With r2SCAN+rVV10, we obtain for orthorhombic GeSe (001) deposited on monoclinic BiVO4 (010) a work of separation (WoS) of 0.35 J/m2, a shortest film–substrate distance of 2.03 Å and an interface dipole potential of -0.58 eV. Calculations on Ia-3 Mg3P2(110) on Fd-3m ZnGa2O4(110) with r2SCAN+rVV10 yield a work of separation (WoS) of 2.02 J/m2, a shortest film–substrate distance of 1.96 Å and an interface dipole potential of -0.747 eV. Calculations on R-3m Bi2Te3(0001) on P-3m1 ZrS2(0001) with r2SCAN+rVV10 yield a work of separation (WoS) of 0.25 J/m2, a shortest film–substrate distance of 3.55 Å and an interface dipole potential of -0.49 eV. Calculations on orthorhombic Cd2GeAs4 (101) deposited on cubic Si (100), fit 2 with r2SCAN+rVV10 yield a work of separation (WoS) of 1.11 J/m2, a shortest film–substrate distance of 2.40 Å and an interface dipole potential of -0.358 eV. With r2SCAN+rVV10, we obtain for cubic Cu3Au (111) deposited on trigonal La2O2Se (0001) (remark: this method failed a lab check: work of separation) a work of separation (WoS) of 0.98 J/m2. With r2SCAN+rVV10, we obtain for cubic TbTe (100) deposited on cubic Cu (100), fit 3 a work of separation (WoS) of 1.84 J/m2, a shortest film–substrate distance of 2.61 Å and a contact potential of -1.61 eV. Calculations on cubic Nb3Au (100) deposited on tetragonal Hf2Ge (101) with r2SCAN+rVV10 yield a work of separation (WoS) of 4.05 J/m2, a shortest film–substrate distance of 2.60 Å and a contact potential of 0.34 eV. Calculations on monoclinic Ga2O3 (100) deposited on orthorhombic Mg2SiO4 (100) with r2SCAN+rVV10 yield a work of separation (WoS) of 1.22 J/m2, a shortest film–substrate distance of 1.93 Å and an interface dipole potential of 1.30 eV. Calculations on P63/mmc Sr(0001) on P42/nmc HfO2(101) with r2SCAN+rVV10 (remark: this method failed a lab check: work of separation) yield a work of separation (WoS) of 0.91 J/m2. Calculations on Ibam Ba2ZnAs2(110) on P-4m2 InGaAs2(100) [zincblende (110)] with r2SCAN+rVV10 yield a work of separation (WoS) of 0.706 J/m2, a shortest film–substrate distance of 2.75 Å and an interface dipole potential of -2.02 eV. With r2SCAN+rVV10, we obtain for Pm-3m NbIr3(100) on Pm-3m TmAu(100) a work of separation (WoS) of 4.75 J/m2, a shortest film–substrate distance of 2.49 Å and a contact potential of 1.39 eV. With r2SCAN+rVV10, we obtain for P6/mmm NdGa2(10-12) on Pm-3m SrZrO3(100) (remark: this method failed a lab check: work of separation) a work of separation (WoS) of 2.00 J/m2. Calculations on hexagonal V2AlC (10-10) deposited on cubic NbFeSb (110) with r2SCAN+rVV10 (remark: this method failed a lab check: work of separation) yield a work of separation (WoS) of 2.33 J/m2. Calculations on tetragonal InGaP2 (112) [zincblende (110)] deposited on tetragonal AlGaAs2 (100) [zincblende (110)], fit 3 with r2SCAN+rVV10 yield an interfacial separation energy per unit area of 1.96 J/m2, a shortest cross-interface distance d_min of 2.36 Å and an interface dipole energy of 0.02 eV. With r2SCAN+rVV10, we obtain for tetragonal Li2CN2 (101) deposited on trigonal CaMg2N2 (0001) a work of separation (WoS) of 0.68 J/m2, a shortest film–substrate distance of 2.17 Å and an interface dipole potential of -0.77 eV. With r2SCAN+rVV10, we obtain for I41/a CaWO4(001) on Fd-3m C(100) a work of separation (WoS) of 1.41 J/m2, a shortest film–substrate distance of 1.43 Å and an interface dipole potential of -1.59 eV. With r2SCAN+rVV10, we obtain for monoclinic Al2O3 (100) deposited on cubic HgF2 (110) a work of separation (WoS) of 1.14 J/m2, a shortest film–substrate distance of 1.82 Å and an interface dipole potential of 0.42 eV. With r2SCAN+rVV10, we obtain for a CuAu (101)/Zr-terminated SrZrO3 (010) stack (remark: this method failed a lab check: a work of adhesion's change between two substrates) an interfacial cleavage energy of 1.14 J/m2, a work of adhesion (limited to the metal's work of cohesion) of 1.14 J/m2 and a contact angle θ of 101 degrees. With r2SCAN+rVV10, we obtain for P63/mmc Pm(0001) on P-3m1 SnS2(0001) (remark: this method failed a lab check: work of separation) a work of separation (WoS) of 3.45 J/m2. With r2SCAN+rVV10, we obtain for tetragonal TaO2 (110) deposited on monoclinic TaS3 (10-1) a work of separation (WoS) of 0.545 J/m2, a shortest film–substrate distance of 2.37 Å and a contact potential of -0.598 eV. Calculations on R-3m Tl2O(0001) on Fm-3m Rb2S(111) with r2SCAN+rVV10 yield a work of separation (WoS) of 0.20 J/m2, a shortest film–substrate distance of 3.58 Å and an interface dipole potential of 1.17 eV. With r2SCAN+rVV10, we obtain for TiSi2 (010) (Cmcm) deposited on orthorhombic Ag3Sn (001) a work of separation (WoS) of 2.14 J/m2, a shortest film–substrate distance of 2.71 Å and a contact potential of -0.424 eV. Calculations on cubic PbSe (110) deposited on cubic InAs (110) with r2SCAN+rVV10 yield a work of separation (WoS) of 0.916 J/m2, a shortest film–substrate distance of 2.71 Å and an interface dipole potential of -0.330 eV. With r2SCAN+rVV10, we obtain for cubic Cr (111) deposited on hexagonal CdS (0001)B, fit 2 (remark: this method failed a lab check: work of separation) a work of separation (WoS) of 2.28 J/m2. Calculations on cubic YSb (100) deposited on cubic ZrO2 (111) with r2SCAN+rVV10 (remark: this method failed a lab check: work of separation) yield a work of separation (WoS) of 0.899 J/m2. Calculations on an Al (111)/Ta2C (01−12) stack with r2SCAN+rVV10 (remark: this method failed its lab check) yield an interfacial cleavage energy of 3.40 J/m2, a work of adhesion (limited to the metal's work of cohesion) of 2.06 J/m2 and a contact angle θ of 0 degrees.